Calculations on MnTa2 (space group I4/mmm, #139) with PBEsol+DMFT yield a γ of 3.258 mJ/(mol K²).
With DFT-r2SCAN, we obtain for Ni8GaP2 (space group P-1) a distance to the convex hull of 63 meV per atom, a cohesive energy of 4.64 eV atom⁻¹, a total DOS at the Fermi energy of 0.60 per eV per atom, a Sommerfeld parameter γ from the bare DOS at E_F of 15.5 mJ/(mol K²) and a mass density of 8.29 g/cc.
With DFT-r2SCAN, we obtain for Mn2Au6In (space group C2/m) a distance to the convex hull of 42 meV per atom, a cohesive energy of 3.49 eV atom⁻¹, a total DOS at the Fermi energy of 0.36 per eV per atom, a Sommerfeld parameter γ from the bare DOS at E_F of 7.65 mJ/(mol K²), a mass density of 14.73 g/cc and a ΔH_f (incl. SOC) of -0.233 eV atom⁻¹.
With DFT-r2SCAN, we obtain for ordered Ba0.2Ca0.8Mg (space group P4/mmm, #123) a distance to the convex hull of 30 meV per atom, a cohesive energy of 1.96 eV atom⁻¹, a total DOS at the Fermi energy of 0.77 per eV per atom, a Sommerfeld parameter γ from the bare DOS at E_F of 3.62 mJ/(mol K²) and a mass density of 2.09 g/cc.
Calculations on AgRuY3 (space group C2/m, #12) with DFT-r2SCAN yield a distance to the convex hull of 28 meV per atom, a cohesive energy of 4.62 eV atom⁻¹, a total DOS at the Fermi energy of 0.60 per eV per atom, a Sommerfeld parameter γ from the bare DOS at E_F of 7.05 mJ/(mol K²) and a mass density of 6.43 g/cc.
Calculations on Pd2Pt4V (space group C2/m, #12) with DFT-r2SCAN yield a distance to the convex hull of 56 meV per atom, a cohesive energy of 5.36 eV atom⁻¹, a total DOS at the Fermi energy of 0.91 per eV per atom, a Sommerfeld parameter γ from the bare DOS at E_F of 14.98 mJ/(mol K²), a mass density of 16.68 g/cc and a ΔH_f (incl. SOC) of -0.267 eV atom⁻¹.
Calculations on FeRh3 (space group I4/mmm, #139) with DFT-r2SCAN yield a distance to the convex hull of 23 meV per atom, a total DOS at the Fermi energy of 0.85 per eV per atom, a Sommerfeld parameter γ from the bare DOS at E_F of 8.00 mJ/(mol K²) and a mass density of 11.21 g/cc.
With PBEsol+DMFT, we obtain for Hf2N5V3 (space group P-6m2, #187) (using the Nb2V3N5 cell parameters) a γ of 11.17 mJ/(mol K²).
Calculations on CeN4Th3 (space group Cmmm, #65) with DFT-r2SCAN yield a distance to the convex hull of 1 meV per atom, a cohesive energy of 6.85 eV atom⁻¹, a total DOS at the Fermi energy of 0.47 per eV per atom, a Sommerfeld parameter γ from the bare DOS at E_F of 8.80 mJ/(mol K²), a mass density of 10.8 g/cc and a ΔH_f (incl. SOC) of -1.732 eV atom⁻¹.
Calculations on B4CaNb (space group P6/mmm, #191) with PBEsol+DMFT yield a γ of 4.974 mJ/(mol K²).
Calculations on ScHfTi2N4 (space group P2/m) with DFT-r2SCAN yield a distance to the convex hull of 34 meV per atom, a cohesive energy of 6.86 eV atom⁻¹, a total DOS at the Fermi energy of 0.38 per eV per atom, a Sommerfeld parameter γ from the bare DOS at E_F of 7.12 mJ/(mol K²), a mass density of 7.45 g/cc and a ΔH_f (incl. SOC) of -1.992 eV atom⁻¹.
Calculations on B4FeNi3 (space group Pmm2, #25) with PBEsol+DMFT yield a γ of 27.616 mJ/(mol K²).
Calculations on V2W (space group P-3m1) with PBEsol+DMFT yield a γ of 11.925 mJ/(mol K²).
With r2SCAN+U, we obtain for F5MnRb2 (space group P4/mmm, #123) a constant-volume heat capacity at 50 K of 64.0 J/(mol K), a constant-volume heat capacity at 100 K of 111.2 J/(mol K), a constant-volume heat capacity at 200 K of 156.8 J/(mol K), a constant-volume heat capacity at 298 K of 176.0 J/(mol K), a constant-volume heat capacity at 600 K of 192.8 J/(mol K) and a constant-volume heat capacity at 1000 K of 196.8 J/(mol K).
Calculations on SnSi5 (space group P2/m) with DFT-PBEsol yield a lowest zone-center optical phonon frequency (negative if imaginary) of 59.22 cm^-1, an orientation-averaged linear thermal expansion coefficient α_L(300 K) of 2.264 ppm/K, a mode-averaged Grüneisen parameter at T = 300 K of 0.351, a Cp (300 K) of 125.34 J/(mol K) and an entropy at 298.15 K of 144.18 J/(mol K).
Calculations on CCdTi2 MAX phase with DFT-r2SCAN yield a S_vib at 50 K of 8.4 J/(mol K), a S_vib at 100 K of 28.0 J/(mol K), a S_vib at 200 K of 65.6 J/(mol K), a S_vib at 298 K of 95.6 J/(mol K), a S_vib at 600 K of 157.6 J/(mol K) and a S_vib at 1000 K of 206.4 J/(mol K).
With r2SCAN+rVV10, we obtain for Ag3Br8Th (space group R-3m, #166) a distance to the convex hull of 47 meV per atom, a cohesive energy of 3.32 eV atom⁻¹, a total DOS at the Fermi energy of 0.64 per eV per atom, a Sommerfeld parameter γ from the bare DOS at E_F of 18.2 mJ/(mol K²), a mass density of 5.58 g/cc and a ΔH_f (incl. SOC) of -1.006 eV atom⁻¹.
Calculations on Ti8C4Bi (space group C2/m) with DFT-r2SCAN yield a distance to the convex hull of 25 meV per atom, a cohesive energy of 6.13 eV atom⁻¹, a total DOS at the Fermi energy of 0.52 per eV per atom, a Sommerfeld parameter γ from the bare DOS at E_F of 15.9 mJ/(mol K²), a mass density of 5.89 g/cc and a ΔH_f (incl. SOC) of -0.718 eV atom⁻¹.
Calculations on Sr2Pt4AlSi3 (space group P-4m2) with DFT-r2SCAN yield a distance to the convex hull of 47 meV per atom, a cohesive energy of 5.40 eV atom⁻¹, a total DOS at the Fermi energy of 0.51 per eV per atom, a Sommerfeld parameter γ from the bare DOS at E_F of 12.0 mJ/(mol K²), a mass density of 9.53 g/cc and a ΔH_f (incl. SOC) of -0.989 eV atom⁻¹.
With DFT-r2SCAN, we obtain for Nb3W13 (space group Amm2, #38) a distance to the convex hull of 11 meV per atom, a cohesive energy of 7.72 eV atom⁻¹, a total DOS at the Fermi energy of 0.38 per eV per atom, a Sommerfeld parameter γ from the bare DOS at E_F of 14.4 mJ/(mol K²), a mass density of 17.06 g/cc and a ΔH_f (incl. SOC) of -0.036 eV atom⁻¹.
Calculations on Rb3KLi2Fe2F12 (space group R3m) with r2SCAN, quasi-harmonic to first order, at constant pressure, with the electrons' part, if any yield a heat capacity at constant pressure at 300 K (r2SCAN) of 464 J/(mol K).
With DFT-r2SCAN, we obtain for B2Ir5Mg2Zn (space group P4/mbm, #127) a S_vib at 50 K of 27 J/(mol K), a S_vib at 100 K of 91 J/(mol K), a S_vib at 200 K of 203 J/(mol K), a S_vib at 298 K of 285 J/(mol K), a S_vib at 600 K of 446 J/(mol K) and a S_vib at 1000 K of 570 J/(mol K).
Calculations on GaAlAsSb (space group P3m1) with PET-OMAD-S (machine-learned potential) yield a lowest zone-center optical phonon frequency (negative if imaginary) of 51.76 cm^-1, an orientation-averaged linear thermal expansion coefficient α_L(300 K) of 6.241 ppm/K, an in-plane (⊥ c) coefficient of linear thermal expansion at 300 K of 10.15 ppm/K, an α_c at 300 K of -1.586 ppm/K, a mode-averaged Grüneisen parameter at T = 300 K of 0.699 and a Cp (300 K) of 92.80 J/(mol K).
Calculations on Au2Mg6Pd (space group P-3m1, #164) with DFT-r2SCAN yield a distance to the convex hull of 62 meV per atom, a cohesive energy of 2.82 eV atom⁻¹, a total DOS at the Fermi energy of 0.30 per eV per atom, a Sommerfeld parameter γ from the bare DOS at E_F of 6.30 mJ/(mol K²), a mass density of 6.55 g/cc and a ΔH_f (incl. SOC) of -0.469 eV atom⁻¹.